Computed values

With DFT-LDA, we obtain for the neutral v(Br) defect in PbFCl-type CaFBr (24-atom supercell) a total magnetization of the cell of 0.995 μB and a largest local magnetic moment (spin contribution) of 0.071 μB.

With DFT (PBEsol), we obtain for zinc-blende cadmium(II) sulfide (F-43m, cubic) a C44 of 26.08 GPa, a Poisson's ratio (Voigt–Reuss–Hill average) of 0.370, a speed of sound (longitudinal, polycrystalline) of 4.185 km s⁻¹, a v_t (polycrystal) of 1.903 km s⁻¹ and a Θ_D (elastic) of 218.9 K. Measurements on CdS (P63mc) find a longitudinal speed of sound of 4.5 km/s (single crystal, 300 K, piezoelectrically active mode). Measurements on CdS (hexagonal, P63mc) find a Poisson's ratio of 0.38 (293 K, polycrystal average from single-crystal data). Measurements on CdS (wurtzite, P63mc) find a transverse speed of sound of 1.84 km/s and a Debye temperature of 219 K (0 K).

With r2SCAN+rVV10, we obtain for lithium indium ditelluride (I41/amd, tetragonal) a D_calc of 5.75 g/cm³, a cohesive energy of 2.95 eV/atom and a DOS at the Fermi level of 0.217 per eV per atom. In experiments on LiInTe2 (tetragonal, I-42d), the density is 4.87 g/cm³.

Calculations on K4Li3Be3(BF4)F12 (P-43n, cubic) with DFT (PBEsol) yield a formation energy per atom of -3.08 eV/atom.